Simulation summary

PBEsol+DMFT run on Co3MoSi4 (space group R3, No. 146) finished: Sommerfeld coefficient = 16.864 mJ/(mol K²)